{"compound": "Lu2O2(O2)", "space_group": "C2/m", "system": "at 300 K", "method": "DFT (r2SCAN)", "lattice thermal conductivity κ_L [W/m-K]": 21, "lattice contribution to thermal conductivity in the isotopically pure limit [W/m-K]": 21, "lattice thermal conductivity of a polycrystal with 100 nm grains [W/m-K]": 11, "lattice thermal diffusivity [mm²/s]": 7.7, "ρc_v [MJ/(m³ K)]": 2.69, "mode-heat-capacity-weighted average anharmonic linewidth as a percentage of frequency": 1.1}
{"compound": "Ca4 Mg1 N6 Si2", "space_group": "Fddd, orthorhombic", "system": "T = 600 K", "method": "DFT (r2SCAN)", "lattice contribution to the thermal conductivity parallel to a [W/m-K]": 3.3, "κ_ph ∥ b [W/m-K]": 1.8, "phonon thermal conductivity parallel to c [W/m-K]": 1.9}
{"compound": "wurtz-stannite AgCd2GaS4", "system": "T = 300 K", "method": "DFT (r2SCAN)", "lattice thermal conductivity κ_L [W/m-K]": 1.8, "lattice contribution to thermal conductivity in the isotopically pure limit [W/m-K]": 1.9, "lattice thermal conductivity of a polycrystal with 100 nm grains [W/m-K]": 1.1, "lattice thermal diffusivity [mm²/s]": 1.1, "ρc_v [MJ/(m³ K)]": 1.62, "mode-heat-capacity-weighted average anharmonic linewidth as a percentage of frequency": 2.2}
{"compound": "Ge1 Pt1 S2 Se1", "space_group": "C2/m, monoclinic", "system": "T = 600 K", "method": "r²SCAN+rVV10", "lattice thermal conductivity κ_L [W/m-K]": 7.3, "lattice contribution to thermal conductivity in the isotopically pure limit [W/m-K]": 7.4, "lattice thermal conductivity of a polycrystal with 100 nm grains [W/m-K]": 5.0, "lattice thermal diffusivity [mm²/s]": 4.1, "ρc_v [MJ/(m³ K)]": 1.78, "mode-heat-capacity-weighted average anharmonic linewidth as a percentage of frequency": 1.6}
{"compound": "ordered Sn0.75Ge0.25O2", "space_group": "Immm, orthorhombic", "system": "T = 300 K", "method": "DFT (r2SCAN)", "lattice thermal conductivity κ_L [W/m-K]": 27, "lattice contribution to thermal conductivity in the isotopically pure limit [W/m-K]": 28, "lattice thermal conductivity of a polycrystal with 100 nm grains [W/m-K]": 15, "lattice thermal diffusivity [mm²/s]": 10, "ρc_v [MJ/(m³ K)]": 2.66, "mode-heat-capacity-weighted average anharmonic linewidth as a percentage of frequency": 1.0}
{"compound": "Cu1 Hf1 K1 S1 Se2", "space_group": "Cmcm, orthorhombic", "system": "T = 300 K", "method": "DFT (r2SCAN)", "lattice contribution to the thermal conductivity parallel to a [W/m-K]": 3.2, "κ_ph ∥ b [W/m-K]": 0.62, "phonon thermal conductivity parallel to c [W/m-K]": 3.0}
{"compound": "Cu1 Ge1 Rh1 S4", "space_group": "Imma, orthorhombic", "system": "T = 600 K", "method": "DFT (r2SCAN)", "lattice contribution to the thermal conductivity parallel to a [W/m-K]": 5.0, "κ_ph ∥ b [W/m-K]": 5.5, "phonon thermal conductivity parallel to c [W/m-K]": 5.6}
{"compound": "gadolinium oxide fluoride", "space_group": "R-3m, rhombohedral", "system": "T = 300 K", "method": "DFT (r2SCAN)", "lattice contribution to the thermal conductivity parallel to a [W/m-K]": 7.8, "κ_ph ∥ b [W/m-K]": 7.8, "phonon thermal conductivity parallel to c [W/m-K]": 4.9}
{"compound": "vanadium(IV) oxide", "space_group": "C2/c, monoclinic", "system": "T = 600 K", "method": "r²SCAN+U", "lattice contribution to the thermal conductivity parallel to a [W/m-K]": 8.0, "κ_ph ∥ b [W/m-K]": 5.9, "phonon thermal conductivity parallel to c [W/m-K]": 7.1}
{"compound": "Ba4TeSe3", "space_group": "Pmmm", "system": "at 300 K", "method": "r²SCAN+rVV10", "lattice contribution to the thermal conductivity parallel to a [W/m-K]": 4.7, "κ_ph ∥ b [W/m-K]": 4.8, "phonon thermal conductivity parallel to c [W/m-K]": 4.5}
{"compound": "lanthanum scandium sulfide (LaSc3S6)", "space_group": "P2_1/m, monoclinic", "system": "T = 600 K", "method": "DFT (r2SCAN)", "lattice thermal conductivity κ_L [W/m-K]": 1.7, "lattice contribution to thermal conductivity in the isotopically pure limit [W/m-K]": 1.7, "lattice thermal conductivity of a polycrystal with 100 nm grains [W/m-K]": 1.4, "lattice thermal diffusivity [mm²/s]": 0.87, "ρc_v [MJ/(m³ K)]": 1.91, "mode-heat-capacity-weighted average anharmonic linewidth as a percentage of frequency": 3.6}
{"compound": "calcium palladium oxide (Ca2PdO4)", "space_group": "Pbam, orthorhombic", "system": "T = 300 K", "method": "DFT (r2SCAN)", "lattice thermal conductivity κ_L [W/m-K]": 16, "lattice contribution to thermal conductivity in the isotopically pure limit [W/m-K]": 16, "lattice thermal conductivity of a polycrystal with 100 nm grains [W/m-K]": 9.7, "lattice thermal diffusivity [mm²/s]": 6.0, "ρc_v [MJ/(m³ K)]": 2.61, "mode-heat-capacity-weighted average anharmonic linewidth as a percentage of frequency": 1.1}